r2SCAN meta-GGA run on ErSnGe (Cmcm) finished: real dielectric function ε_1(633 nm) = -2.2, ε″(633 nm) = 18
r2SCAN meta-GGA run on MgZrCdTl (Pmmm) finished: real dielectric function ε_1(633 nm) = 6.6, ε″(633 nm) = 19
r2SCAN+rVV10 run on Ca4Sb3 (I-43d) finished: real dielectric function ε_1(633 nm) = 8.8, ε″(633 nm) = 0.37
r2SCAN meta-GGA run on BaCu3 (Pmmn) finished: real dielectric function ε_1(633 nm) = -9.2, ε″(633 nm) = 11
r2SCAN meta-GGA run on Li8Pb3 (R-3m) finished: real dielectric function ε_1(633 nm) = -2.1, ε″(633 nm) = 10
r2SCAN meta-GGA run on Mn3Co3Ga2 (Pmmm) finished: real dielectric function ε_1(633 nm) = -1.6, ε″(633 nm) = 19
r2SCAN meta-GGA run on Ca3MgAg8 (R3m) finished: real dielectric function ε_1(633 nm) = -13, ε″(633 nm) = 5.2
r2SCAN meta-GGA run on ScRhAu4 (C2/m) finished: real dielectric function ε_1(633 nm) = 1.4, ε″(633 nm) = 21
r2SCAN meta-GGA run on WMo (P4/nmm) finished: real dielectric function ε_1(633 nm) = 5.0, ε″(633 nm) = 30
r2SCAN+rVV10 run on In2HfS3 (P21/m) finished: real dielectric function ε_1(633 nm) = 12, ε″(633 nm) = 11
r2SCAN meta-GGA run on NbPt2Cu (I4/mmm) finished: real dielectric function ε_1(633 nm) = 15, ε″(633 nm) = 20
r2SCAN meta-GGA run on NbNiPt2 (Pmmn) finished: real dielectric function ε_1(633 nm) = 13, ε″(633 nm) = 35
r2SCAN meta-GGA run on Cu3Au-type NaPb3 finished: real dielectric function ε_1(633 nm) = -32, ε″(633 nm) = 18
r2SCAN meta-GGA run on Mg6Ir5In (Cmmm) finished: real dielectric function ε_1(633 nm) = -11, ε″(633 nm) = 20
r2SCAN+rVV10 run on Ag2CdSnS4 (Pm) finished: real dielectric function ε_1(633 nm) = 7.3, ε″(633 nm) = 2.0
r2SCAN meta-GGA run on EuPdH3 (Pm-3m) finished: real dielectric function ε_1(633 nm) = -1.3, ε″(633 nm) = 3.8
r2SCAN meta-GGA run on Sr2PdCu2 (C2/m) finished: real dielectric function ε_1(633 nm) = -2.2, ε″(633 nm) = 11
r2SCAN meta-GGA run on Pa2NiC2 (I4/mmm) finished: real dielectric function ε_1(633 nm) = 16, ε″(633 nm) = 17
r2SCAN+rVV10 run on BaCaBi (P4/nmm) finished: real dielectric function ε_1(633 nm) = 9.3, ε″(633 nm) = 5.3
r2SCAN meta-GGA run on FeNiP6 (C2/m) finished: real dielectric function ε_1(633 nm) = 24, ε″(633 nm) = 16
r2SCAN+rVV10 run on LaY2Se3 (P-3m1) finished: real dielectric function ε_1(633 nm) = -4.0, ε″(633 nm) = 2.9
r2SCAN+rVV10 run on ZrInBi2 (P4/mmm) finished: real dielectric function ε_1(633 nm) = -8.8, ε″(633 nm) = 21
r2SCAN meta-GGA run on La4InGe2 (I-42d) finished: real dielectric function ε_1(633 nm) = 2.8, ε″(633 nm) = 16
r2SCAN meta-GGA run on Ni2Pt (Cmcm) finished: real dielectric function ε_1(633 nm) = -16, ε″(633 nm) = 24